Calculated properties

Crystal & Space group & Theory & Result \\
\hline
(NH$_4$)$_2$CuF$_4$·2H$_2$O & C2/c, #15 & r²SCAN+rVV10 & energy above hull 3 meV/atom; cohesive energy 3.56 eV/atom; density 2.19 g/cm³ \\
K2Sb4O7 & C2/c & r2SCAN & energy above hull 19 meV/atom; cohesive energy 4.00 eV/atom; density 4.23 g/cm³; formation energy with spin-orbit coupling -1.545 eV/atom \\
BaCaSnCl$_6$ & P$\bar{3}$1c, #163 & r²SCAN+rVV10 & energy above hull 72 meV/atom; cohesive energy 4.03 eV/atom; density 2.93 g/cm³; formation energy with spin-orbit coupling -2.276 eV/atom \\
Na3UTe4 & P2/c & r²SCAN+rVV10 & energy above hull 21 meV/atom; cohesive energy 3.46 eV/atom; density 5.37 g/cm³; formation energy with spin-orbit coupling -1.048 eV/atom \\
Al2AmTe4 & P4/nbm & r²SCAN+rVV10 & energy above hull 0.0 meV/atom; cohesive energy 3.75 eV/atom; density 6.04 g/cm³; formation energy with spin-orbit coupling -0.836 eV/atom \\
NaMnVSe3 & P21/m & r2SCAN & energy above hull 36 meV/atom; cohesive energy 3.81 eV/atom; density 4.52 g/cm³ \\
BaSr$_3$Sb$_2$O & I4mm, #107 & r²SCAN+rVV10 & energy above hull 0.0 meV/atom; cohesive energy 4.22 eV/atom; density 4.96 g/cm³; formation energy with spin-orbit coupling -1.866 eV/atom \\
K$_2$TlNbO$_4$ & Fmm2, #42 & r2SCAN & energy above hull 71 meV/atom; cohesive energy 4.81 eV/atom; density 4.24 g/cm³; formation energy with spin-orbit coupling -2.098 eV/atom \\
PbC$_4$O$_4$ (lead squarate) & I4$_1$/amd, #141 & r2SCAN & energy above hull 366 meV/atom; cohesive energy 5.65 eV/atom; density 3.78 g/cm³; formation energy with spin-orbit coupling -0.649 eV/atom \\
AgCd$_2$AlO$_4$ & I$\bar{4}$2m, #121 & r2SCAN & energy above hull 93 meV/atom; cohesive energy 4.12 eV/atom; density 6.14 g/cm³ \\
NaCr$_5$S$_8$ & Cm, #8 & r2SCAN & energy above hull 13 meV/atom; cohesive energy 4.11 eV/atom; density 3.52 g/cm³ \\
Sr$_2$HgI$_4$ & R$\bar{3}$m, #166 & r²SCAN+rVV10 & energy above hull 76 meV/atom; cohesive energy 3.08 eV/atom; density 4.65 g/cm³; formation energy with spin-orbit coupling -1.562 eV/atom \\